DFT results

We ran DFT-r2SCAN on BaRh2In2 (P4/nmm) and found that its energy above hull is 28 meV/atom, its cohesive energy is 4.04 eV/atom, its states at Fermi level is 0.45 per eV per atom, its unenhanced Sommerfeld coefficient is 5.30 mJ/(mol K²) and its density is 8.05 g/cm³.
We ran DFT-r2SCAN on Ti2Co2RhIrAl2 (P-4m2) and found that its energy above hull is 0.0 meV/atom, its cohesive energy is 5.69 eV/atom, its states at Fermi level is 0.30 per eV per atom, its unenhanced Sommerfeld coefficient is 5.68 mJ/(mol K²), its density is 8.73 g/cm³ and its formation energy with spin-orbit coupling is -0.868 eV/atom.
We ran r2SCAN, harmonic on YMgIn (P-62m) and found that its ratio of the lowest phonon gap's upper edge to its lower (1 if there is no gap) by r2SCAN is 1.2, its zero-point energy by r2SCAN is 27.2 meV per atom and its vibrational entropy at 298 K by r2SCAN is 110.1 J/(mol K).
When BaMnH9 (P6_3/mmc, #194) is calculated with DFT-r2SCAN, the vibrational entropy (50 K) is 18 J/(mol K), the vibrational entropy (100 K) is 46 J/(mol K), the vibrational entropy (200 K) is 97 J/(mol K), the vibrational entropy (298 K) is 136 J/(mol K), the vibrational entropy (600 K) is 240 J/(mol K) and the vibrational entropy (1000 K) is 343 J/(mol K).
When TiNb2Mo (Fm-3m) is calculated with DFT-r2SCAN, the lowest optical phonon at the zone centre (negative if imaginary) is 159.2 cm⁻¹, the mean linear thermal expansion coefficient at 300 K is 7.415 10⁻⁶/K, the mean Grüneisen parameter at 300 K is 1.667, the heat capacity at constant pressure at 300 K is 99.60 J/(mol K) and the entropy at 298.15 K is 136.60 J/(mol K).
When Sr2PdP2 (C2/m, #12) is calculated with DFT-r2SCAN, the energy above hull is 44 meV/atom, the cohesive energy is 4.02 eV/atom, the states at Fermi level is 0.36 per eV per atom, the unenhanced Sommerfeld coefficient is 4.25 mJ/(mol K²) and the density is 4.79 g/cm³.
When Ba2ZnGa3 (Cm, #8) is calculated with DFT-r2SCAN, the energy above hull is 41 meV/atom, the cohesive energy is 2.80 eV/atom, the states at Fermi level is 0.51 per eV per atom, the unenhanced Sommerfeld coefficient is 7.26 mJ/(mol K²) and the density is 5.89 g/cm³.
When Bi12GeO20 (I23) is calculated with DFT-r2SCAN, the vibrational entropy (50 K) is 139 J/(mol K), the vibrational entropy (100 K) is 343 J/(mol K), the vibrational entropy (200 K) is 683 J/(mol K), the vibrational entropy (298 K) is 940 J/(mol K), the vibrational entropy (600 K) is 1459 J/(mol K) and the vibrational entropy (1000 K) is 1864 J/(mol K).
When Cs2Cu5Se4 (Cmcm, #63) is calculated with DFT-r2SCAN, the energy above hull is 12 meV/atom, the cohesive energy is 3.40 eV/atom, the states at Fermi level is 0.37 per eV per atom, the unenhanced Sommerfeld coefficient is 9.5 mJ/(mol K²) and the density is 5.80 g/cm³.
We ran DFT-r2SCAN on YPd2Si2 (I4/mmm, #139) and found that its energy above hull is 0.0 meV/atom, its cohesive energy is 5.31 eV/atom, its states at Fermi level is 0.42 per eV per atom, its unenhanced Sommerfeld coefficient is 5.00 mJ/(mol K²) and its density is 7.00 g/cm³.
We ran DFT-r2SCAN on Ba3SrN2F2 (Cm, #8) and found that its isochoric heat capacity (50 K) is 72.0 J/(mol K), its isochoric heat capacity (100 K) is 134.4 J/(mol K), its isochoric heat capacity (200 K) is 175.2 J/(mol K), its isochoric heat capacity (298 K) is 187.2 J/(mol K), its isochoric heat capacity (600 K) is 196.0 J/(mol K) and its isochoric heat capacity (1000 K) is 198.4 J/(mol K).
We ran r2SCAN+rVV10, harmonic, at constant volume on BaSn3S4 (Pm) and found that its harmonic heat capacity at 298 K by r2SCAN is 189.6 J/(mol K).
When Y3MoC3 (Cmcm, #63) is calculated with DFT-r2SCAN, the energy above hull is 0.0 meV/atom, the cohesive energy is 6.29 eV/atom, the states at Fermi level is 0.34 per eV per atom, the unenhanced Sommerfeld coefficient is 5.60 mJ/(mol K²) and the density is 5.50 g/cm³.
We ran DFT-r2SCAN on Zr2TcRu (Fm-3m) and found that its energy above hull is 0.0 meV/atom, its cohesive energy is 6.58 eV/atom, its states at Fermi level is 0.41 per eV per atom, its unenhanced Sommerfeld coefficient is 3.88 mJ/(mol K²) and its density is 9.10 g/cm³.
We ran DFT-r2SCAN on Ba6AgIn3 (P21/m) and found that its energy above hull is 42 meV/atom, its cohesive energy is 2.62 eV/atom, its states at Fermi level is 0.65 per eV per atom, its unenhanced Sommerfeld coefficient is 15.3 mJ/(mol K²) and its density is 5.27 g/cm³.
When La3ZnSn2 (Pnma) is calculated with r2SCAN+rVV10, harmonic, at constant volume, the harmonic heat capacity at 298 K by r2SCAN is 146.4 J/(mol K).